YScSbSe (space group R3m) by r2SCAN+rVV10 -> permittivity at 633 nm (ε1) 5.8, permittivity at 633 nm (ε2) 11
YNbB<sub>4</sub> (space group Immm) by r²SCAN -> permittivity at 633 nm (ε1) 0.24, permittivity at 633 nm (ε2) 19
Ir<sub>2</sub>InAl (space group P4/mmm) by r²SCAN -> permittivity at 633 nm (ε1) 0.43, permittivity at 633 nm (ε2) 12
CuAl<sub>5</sub> (space group P4/mmm) by r²SCAN -> permittivity at 633 nm (ε1) -30, permittivity at 633 nm (ε2) 38
Sr2Mg2Au (space group C2/c) by r²SCAN -> permittivity at 633 nm (ε1) -8.1, permittivity at 633 nm (ε2) 10
Zr<sub>3</sub>NiRhPdAl<sub>3</sub> (space group P-6) by r²SCAN -> permittivity at 633 nm (ε1) 5.9, permittivity at 633 nm (ε2) 29
Ni<sub>9</sub>Al<sub>2</sub>Sn (space group P4/mmm) by r²SCAN -> permittivity at 633 nm (ε1) -13, permittivity at 633 nm (ε2) 24
La<sub>3</sub>Sb<sub>2</sub>Te (space group P-3m1) by r2SCAN+rVV10 -> permittivity at 633 nm (ε1) 10, permittivity at 633 nm (ε2) 6.9